Computed values

HSE06 predicts that wurtzite HgTe (P63mc) has a unit cell volume (Z = 2) of 141.9 Å³. r2SCAN predicts that LaHfNO2 (I212121) has a unit cell volume (20 atoms) of 276.0 Å³ and a volume per atom of 13.80 Å³. r2SCAN gives TiBeBN (P-3m1) a unit cell volume (8 atoms) of 63.68 Å³. r2SCAN+rVV10 gives SrCaPd2Al6 (Amm2) a unit cell volume of 402.4 Å³ and a number of formula units Z of 2. optB88-vdW predicts that PdSnSb2 (Cmmm) has a unit cell volume (Z = 2) of 203.8 Å³. MACE-MPA-0+D3(BJ) (machine-learned potential) gives HfSnS2Se2 (P3m1) a unit cell volume of 140.4 Å³, a number of formula units Z of 1 and a volume per atom of 23.41 Å³. r2SCAN predicts that In5Ge3 (P-3) has a unit cell volume of 2048 Å³ and a number of atoms in the cell of 80. GFN1-xTB (tight binding) predicts that TiO2-II (Pbcn) has a unit cell volume (12 atoms) of 109.9 Å³. r2SCAN predicts that Ni4Zn3Ge (Im-3m) has a unit cell volume (Z = 2) of 186.7 Å³ and a volume per atom of 11.67 Å³. Stillinger-Weber (force field) gives Cd2HgZnTeSe2S (Pm) a unit cell volume of 216.5 Å³ and a number of atoms in the cell of 8. PBEsol gives GeBiGaSe4 (I-4m2) a unit cell volume (14 atoms) of 348.0 Å³. r2SCAN+rVV10 predicts that KScO2 (R-3m) has a unit cell volume (hexagonal axes, 12 atoms) of 162.0 Å³.